Computed values

In<sub>3</sub>S<sub>4</sub> (space group R-3m) was studied in SCAN+rVV10, where its formation energy equals -0.71 eV per atom.
Within r²SCAN, OsCs<sub>4</sub>O<sub>4</sub> (space group I4/m) is found to have a formation energy of -1.41 eV per atom.
Within r²SCAN, ZnCo<sub>2</sub>Ti<sub>6</sub> (space group Immm) is found to have a volume of 15.4 Å³ per atom.
Co<sub>6</sub>O<sub>5</sub>F<sub>7</sub> (space group P1) was studied in r2SCAN+U, where its energy above hull equals 134 meV/atom and its density equals 5.01 g/cm³.
AuAgCo<sub>4</sub>Y<sub>6</sub> (space group I4/mmm) was studied in GGA-PBEsol, where its transverse speed of sound in a polycrystal equals 2.212 km/s and its elastic Debye temperature equals 274.2 K.
rock-salt YN (space group Fm-3m) (at 600 K) was studied in r²SCAN, where its frequency below which heat is carried (50%) equals 116 cm-1 and its frequency below which heat is carried (90%) equals 323 cm-1.
Within r2SCAN with HSE06 band edges, the point defect O<sub>N</sub> in wurtzite-derived WZn<sub>3</sub>N<sub>4</sub> (Wyckoff position 2a (0, 0.83, 0.15)) is found to have a unpaired electrons (charge +1) of 0.00, a unpaired electrons (charge 0) of 1 and a unpaired electrons (charge -1) of 0.00.
Within HSE, ScInSeTe<sub>2</sub> (space group R-3m) is found to have a computed band gap of 0.68 eV.
Au<sub>2</sub>BaO<sub>4</sub> (space group I4<sub>1</sub>/a) was studied in r²SCAN, where its formation energy equals -1.22 eV per atom.
Dy3CuSiS7 (space group P63, hexagonal) was studied in r²SCAN, where its volume equals 20.0 Å³ per atom.
Within r²SCAN, Ir<sub>2</sub>ScB<sub>2</sub> (space group I4/mmm) is found to have a field gradient Vzz (Sc) of -5.73 ×10²¹ V/m², a field gradient's asymmetry (Sc) of 0.00, a quadrupole coupling size (Sc) of 30.5 MHz, a highest NQR line (Sc) of 6.53 MHz and a field gradient's asymmetry (B) of 0.00.
Within HSE, MgVP2O7 (space group P21/c) is found to have a computed band gap of 4.11 eV.
CuPtCa<sub>2</sub> (space group P2<sub>1</sub>/m) was studied in r²SCAN, where its computed band gap equals 0.00 eV.
Within r²SCAN, LaYPd4Sn2 (space group P-6m2) is found to have a computed band gap of 0.00 eV.
Within r²SCAN, Ga<sub>12</sub>AgSc<sub>3</sub> (space group P4/mmm) is found to have an electrons per atom (filled shells, Sc 3d) of 2.1, a band centre from the Fermi level (filled shells, Sc 3d) of -2.32 eV, an electrons per atom (filled shells, Ag 4d) of 9.7, a band centre from the Fermi level (filled shells, Ag 4d) of -5.65 eV, an electrons per atom (filled shells, Ga 4s) of 1.1 and a band centre from the Fermi level (filled shells, Ga 4s) of -6.30 eV.
Within PET-OMat-S+D3(BJ) (machine-learned potential), Co4P4SeS3 (space group R3) is found to have a shear modulus (Hill average) of 122.0 GPa, a Young's modulus (Hill average) of 291.7 GPa, a highest zone-centre vibration of the computed cell of 462.6 cm⁻¹, an energy of mixing from CoPS and CoPSe in the P213 structure of 11.62 meV/atom, a Poisson's ratio (Hill average) of 0.195 and a longitudinal speed of sound in a polycrystal of 7.548 km/s.
Within r²SCAN, Ag2CuVTe4 (space group P-42m, tetragonal) is found to have a powder d of 7.36 pm/V, a largest d with pump and harmonic polarised alike of 10.1 pm/V and a Miller ratio of 0.014 pm/V.
CuBa<sub>2</sub>Si<sub>2</sub>O<sub>7</sub> (space group P-42<sub>1</sub>m) was studied in r2SCAN-L, where its net magnetic moment equals 0.08 μB per atom.
Within r²SCAN, Li2B3O4F3 (space group P212121) is found to have a gap slope with pressure of 112 meV/GPa, a computed gap slope with log volume of -2.93 eV, a computed least direct gap slope with log volume of -3.49 eV and a hydrostatic bulk modulus of 26.1 GPa.
Within r²SCAN, GaNi<sub>7</sub>As<sub>2</sub> (space group I4/mmm) is found to have a plasma frequency of 4.19 eV, a rms Fermi velocity of 5.05 ×10⁵ m/s, a resistivity times mean free path of 14.9 ×10⁻¹⁶ Ω m², a lowest plasma frequency of 4.02 eV, a highest plasma frequency of 4.51 eV and a resistivity times mean free path along best axis of 13.6 ×10⁻¹⁶ Ω m².
Within r²SCAN, ThCr2Si2-type SmIr2Si2 is found to have a mean linear thermal expansion (1000 K) of 7.6 ppm/K and a mean linear thermal expansion (1300 K) of 7.6 ppm/K.
Within r²SCAN, FrReO4 (space group I41/a) is found to have an electron mass (in the ab plane) of 2.2 m_e and an electron mass (along c) of 7.7 m_e.
Within r²SCAN, Y<sub>3</sub>LuO<sub>6</sub> (space group C2) (600 K) is found to have a lattice thermal conductivity of 4.9 W/(m K), an isotopically pure lattice thermal conductivity of 4.9 W/(m K), a lattice thermal conductivity in 100 nm grains of 3.2 W/(m K), a lattice thermal diffusivity of 1.8 mm²/s, an isochoric heat capacity of 2.67 MJ/(m³ K) and a heat capacity weighted anharmonic linewidth percent of frequency of 3.1.
Within r²SCAN, TmCs<sub>2</sub>Te<sub>3</sub>O<sub>12</sub> (space group R-3m) (remark: 4f levels left out) is found to have a computed band gap with spin-orbit coupling of 0.00 eV.
MoTaSi<sub>2</sub>C<sub>4</sub> (space group P3m1) was studied in HSE (remark: doubtful: it includes the strain energy of another functional's geometry), where its formation energy equals 0.13 eV per atom.
Within LDA, Al<sub>2</sub>Cu<sub>2</sub>NiRhNb<sub>2</sub> (space group P-4m2) is found to have a formation energy of -0.37 eV per atom.
Within r2SCAN+U+rVV10, FeHgCl<sub>2</sub> (space group C2/m) is found to have a hole density of states mass of 2.6 m_e, an effective density of valence states at 300 K of 1e+20 per cm³ and a distance to the next valence band of its spin of 0.00 eV.
Y<sub>2</sub>CaSi<sub>6</sub> (space group P6/mmm) was studied in r²SCAN, where its field gradient Vzz (Ca) equals -0.31 ×10²¹ V/m², its field gradient's asymmetry (Ca) equals 0.00, its quadrupole coupling size (Ca) equals 0.304 MHz, its highest NQR line (Ca) equals 0.065 MHz, its field gradient Vzz (Y) equals -1.92 ×10²¹ V/m² and its field gradient's asymmetry (Y) equals 0.00.
HTB-iron(III) fluoride (space group Cmcm) (600 K) was studied in r2SCAN+U, where its lattice thermal conductivity equals 2.0 W/(m K), its isotopically pure lattice thermal conductivity equals 2.0 W/(m K), its lattice thermal conductivity in 100 nm grains equals 1.9 W/(m K), its lattice thermal diffusivity equals 0.77 mm²/s, its isochoric heat capacity equals 2.65 MJ/(m³ K) and its heat capacity weighted anharmonic linewidth percent of frequency equals 7.4.
Within r²SCAN, IrSrLiF<sub>6</sub> (space group P312) is found to have an electron mass (in the ab plane) of 11 m_e and an electron mass (along c) of 4.5 m_e.
Within SevenNet-l3i5 (machine-learned potential), CuAgIn4 (space group P4/mmm) is found to have a lowest optical phonon at the zone centre (negative if imaginary) of 49.42 cm⁻¹.
Heusler SnCo<sub>2</sub>Mn (uniaxially strained by -3% along [110]) was studied in GGA-PBEsol, where its lowest optical phonon at the zone centre (negative if imaginary) equals 201.0 cm⁻¹.